When yttrium copper sulfide (Y4CuS3) (space group Cmmm, #65) is calculated with r2SCAN meta-GGA, the unit cell volume (Z = 2) is 347.0 Å³.
We ran r2SCAN meta-GGA on uranium palladium silicide (U3Pd20Si6) (space group Fm-3m, #225) and found that its unit cell volume is 1851 Å³ and its number of atoms in the cell is 116.
We ran PET-OMAD-S (machine-learned potential) on intermetallic Ti4CuGa5 (space group P4/m, #83) and found that its unit cell volume is 147.9 Å³ and its number of atoms in the cell is 10.
We ran PET-MAD-S 1.6 (machine-learned potential) on Ag2ScNaAsP (space group P321, #150) and found that its unit cell volume is 341.7 Å³ and its number of formula units Z is 3.
We ran r2SCAN meta-GGA on NaTi6Ta4V3NS25 (space group P3) and found that its unit cell volume (Z = 1) is 894.8 Å³ and its volume per atom is 22.37 Å³.
When Zn2MgS2Se (space group Imm2, #44) is calculated with r2SCAN+D3(BJ)-ATM, the unit cell volume (12 atoms) is 256.6 Å³ and the volume per atom is 21.38 Å³.
When LaKSeTe (space group R3m, #160) is calculated with HSE06 hybrid DFT, the unit cell volume (hexagonal axes, Z = 3) is 428.3 Å³.
We ran AM05 on NaGe3P3 (space group Pmc21, #26) and found that its unit cell volume is 318.4 Å³, its number of formula units Z is 2 and its volume per atom is 22.74 Å³.